| crystal | symmetry | method | result |
|---|---|---|---|
| BaCoRuP$_{2}$ | I$\bar{4}$m2, No. 119 | DFT-r2SCAN | zz component of the P electric-field-gradient tensor in its principal axis system -1.60 ×10²¹ V/m²; asymmetry parameter η of the P EFG tensor 0.89 |
| ZnAl$_{7}$ | Fm$\bar{3}$m, No. 225 | DFT-r2SCAN | zz component of the Zn electric-field-gradient tensor in its principal axis system 0.00 ×10²¹ V/m² |
| Ce$_{2}$Fe$_{17}$C$_{3}$ | R$\bar{3}$m, No. 166 | DFT-r2SCAN | zz component of the C electric-field-gradient tensor in its principal axis system 0.21 ×10²¹ V/m²; asymmetry parameter η of the C EFG tensor 0.27 |
| C$_{19}$H$_{14}$Cl$_{2}$N$_{2}$O | P$\bar{1}$, No. 2 | r2SCAN+rVV10 | zz component of the O electric-field-gradient tensor in its principal axis system 13.1 ×10²¹ V/m²; asymmetry parameter η of the O EFG tensor 0.32; magnitude of C$_{Q}$(O) 8.12 MHz; highest O NQR frequency 2.39 MHz |